Simulation summary

MgCd₂ZnGe₄N₈ in P-4; HSE06+D3; unit cell volume: 191.4 Å³; number of formula units Z: 1
La2Au4ZnCd3 in C222; PBEsol; unit cell volume: 441.6 Å³; number of formula units Z: 2
Sr6Nb2O11 in P1; r²SCAN+rVV10; volume of the unit cell: 299.4 Å³; number of formula units Z: 1; volume per atom: 15.76 Å³
Zn₂Sb₃Br in C2/c; HSE06; volume of the unit cell (Z = 4): 707.8 Å³
Ba₂InNbO₆ in P4/mmm; PBEsol; volume of the conventional unit cell: 142.4 Å³; number of formula units Z: 1
Cu2PtAl3 in Cmmm; LDA; conventional cell volume: 158.6 Å³; number of atoms in the cell: 12; volume per atom: 13.22 Å³
WSe₃ in Pm-3m; PET-MAD-S 1.6 (machine-learned potential); cell volume V (4 atoms): 117.0 Å³
ZrTi3Co2Ni2Ge4 in Pm; PET-OMat-S (machine-learned potential); volume of the conventional unit cell: 172.8 Å³; number of formula units Z: 1